ScAgTlCl5 [C2/c, no. 15] by r2SCAN+rVV10 => Tl-site Vzz 8.61 ×10²¹ V/m², EFG asymmetry parameter η at the Tl site 0.79, Ag-site Vzz -6.10 ×10²¹ V/m², EFG asymmetry parameter η at the Ag site 0.71, Sc-site Vzz 2.10 ×10²¹ V/m², EFG asymmetry parameter η at the Sc site 0.96
ZnNiSc3 [Cmcm, no. 63] by DFT (r2SCAN) => Ni-site Vzz 0.70 ×10²¹ V/m², EFG asymmetry parameter η at the Ni site 0.25, absolute value of the nuclear quadrupole coupling constant of nickel 2.76 MHz, max. NQR freq. (Ni) 1.39 MHz, Zn-site Vzz -1.11 ×10²¹ V/m², EFG asymmetry parameter η at the Zn site 0.02